At the HSE06 level, Mg_{Al} in MgAl2O4 spinel (remark: further charges may be stable) shows a ZPL energy for electron capture by the 0 charge state of 6.41 eV, a relaxation energy for electron capture in charge state 0 of 1.28 eV, a mean phonon energy ħω for electron capture at q = 0 of 73 meV, a Huang–Rhys factor (lower bound) for electron capture in the 0 charge state of 17.5, a configuration-coordinate crossing-point barrier for electron capture by the 0 charge state of 5.16 eV and a peak emission energy Eem for electron capture at charge 0 (if radiative) of 5.13 eV. At the r2SCAN+rVV10 with HSE06 band edges level, Ca_{i} in olivine-type Ca2SiSe4 (remark: further charges may be stable) shows an E_ZPL (hole capture, initial charge 0) of 2.38 eV, a lattice relaxation energy for hole capture by the 0 charge state of 0.79 eV, a mean phonon energy of the q → q + 1 hole-capture transition with q = 0 of 20 meV, a lower-bound estimate of the Huang–Rhys parameter S for hole trapping in charge state 0 of 40.3, a classical hole capture barrier from the configuration coordinate diagram (initial charge 0) of 0.81 eV and a PL peak position for radiative hole capture by the 0 charge state of 1.60 eV. According to r2SCAN+rVV10 with HSE06 band edges, Mg on Li's site in LiBaAs (space group P-6m2) has an E_ZPL (hole capture, initial charge 0) of 0.95 eV, a lattice relaxation energy for hole capture by the 0 charge state of 0.38 eV, a mean phonon energy of the q → q + 1 hole-capture transition with q = 0 of 28 meV, a lower-bound estimate of the Huang–Rhys parameter S for hole trapping in charge state 0 of 13.3, a classical hole capture barrier from the configuration coordinate diagram (initial charge 0) of 0.22 eV and a PL peak position for radiative hole capture by the 0 charge state of 0.57 eV. At the r2SCAN with HSE06 band edges level, N_{As} in boron subarsenide (B6As) shows an E_ZPL (hole capture, initial charge -1) of 2.41 eV, a lattice relaxation energy for hole capture by the -1 charge state of 0.64 eV, a mean phonon energy of the q → q + 1 hole-capture transition with q = -1 of 45 meV, a lower-bound estimate of the Huang–Rhys parameter S for hole trapping in charge state -1 of 14.1, a classical hole capture barrier from the configuration coordinate diagram (initial charge -1) of 1.24 eV and a PL peak position for radiative hole capture by the -1 charge state of 1.78 eV. According to r2SCAN with HSE06 band edges, Zn vacancy in CdZn4Se4S (space group Imm2) (site 4d at 0 0.2 0.02) (remark: further charges may be stable) has a ZPL energy for electron capture by the -1 charge state of 1.23 eV, a relaxation energy for electron capture in charge state -1 of 0.37 eV, a mean phonon energy ħω for electron capture at q = -1 of 20 meV, a Huang–Rhys factor (lower bound) for electron capture in the -1 charge state of 18.6, a configuration-coordinate crossing-point barrier for electron capture by the -1 charge state of 0.50 eV and a peak emission energy Eem for electron capture at charge -1 (if radiative) of 0.86 eV. At the r2SCAN with HSE06 band edges level, N_{P} in B6P (space group R-3m, rhombohedral) shows an E_ZPL (hole capture, initial charge -1) of 2.15 eV, a lattice relaxation energy for hole capture by the -1 charge state of 0.59 eV, a mean phonon energy of the q → q + 1 hole-capture transition with q = -1 of 42 meV, a lower-bound estimate of the Huang–Rhys parameter S for hole trapping in charge state -1 of 14.2, a classical hole capture barrier from the configuration coordinate diagram (initial charge -1) of 1.02 eV and a PL peak position for radiative hole capture by the -1 charge state of 1.56 eV. At the HSE06 level, Ta-site vanadium in Aurivillius-phase SrBi2Ta2O9 (space group Cmc21, orthorhombic) shows a ZPL energy for electron capture by the 0 charge state of 1.89 eV, a relaxation energy for electron capture in charge state 0 of 1.25 eV, a mean phonon energy ħω for electron capture at q = 0 of 83 meV, a Huang–Rhys factor (lower bound) for electron capture in the 0 charge state of 15.1 and a configuration-coordinate crossing-point barrier for electron capture by the 0 charge state of 0.08 eV. At the r2SCAN with HSE06 band edges level, V_{O} in Ba5Re3O15Cl (space group P63cm, hexagonal) (12d: 0.13, 0.39, 0.94) (remark: further charges may be stable) shows an E_ZPL (hole capture, initial charge +1) of 2.22 eV, a lattice relaxation energy for hole capture by the +1 charge state of 1.29 eV, a mean phonon energy of the q → q + 1 hole-capture transition with q = +1 of 50 meV, a lower-bound estimate of the Huang–Rhys parameter S for hole trapping in charge state +1 of 26.0, a classical hole capture barrier from the configuration coordinate diagram (initial charge +1) of 0.16 eV and a PL peak position for radiative hole capture by the +1 charge state of 0.92 eV.